First-principles data

Crystal	Space group	Theory	Result
HZn2PS5	P-1	SevenNet-0 (machine-learned potential)	unit cell volume (18 atoms) 375.2 Å³
RbNdHgTe3	Cmcm	r2SCAN+rVV10	unit cell volume (Z = 4) 865.2 Å³
Cd5Mg2STe6	Cm	GGA-PBEsol	unit cell volume 907.9 Å³; number of formula units Z 2; volume per atom 32.43 Å³
natisite-type Li2VSiO5	-	r2SCAN+U	volume of the conventional unit cell (18 atoms) 179.1 Å³
NaGaO2	R-3m	GGA-PBEsol	cell volume (hexagonal axes) 148.3 Å³; number of atoms in the cell 12
RbY2CuS4	Cmcm	r2SCAN+rVV10	unit cell volume 738.2 Å³; number of atoms in the cell 32
In5As4Sb	I-4m2	GGA-PBEsol	volume of the unit cell (20 atoms) 589.6 Å³
spinel CdGa2O4	-	GGA-PBEsol	volume of the conventional unit cell 644.3 Å³; number of atoms in the cell 56
InAlPSb	R3m	LDA	volume of the conventional unit cell (hexagonal axes) 316.9 Å³; number of formula units Z 3
La2NiZn5	Cmcm	r²SCAN	cell volume (Z = 4) 632.0 Å³
Zr2Ni2Li	P4/mbm	r²SCAN	unit cell volume (Z = 2) 166.4 Å³
RbAgPtF6	P312	GGA-PBEsol	conventional cell volume 171.4 Å³; number of atoms in the cell 9; volume per atom 19.05 Å³